DFT results

With r2SCAN+SOC, we obtain for Co6Zn2CN in P4/mmm a magnetic hardness parameter of 0.28 and a spin magnetisation of 0.73 T. Calculations on MnAu3 in Pmmn with r2SCAN+SOC yield a magnetic hardness parameter of 0.85, a bound on the energy product of 117 kJ/m³ and a spin magnetisation of 0.77 T.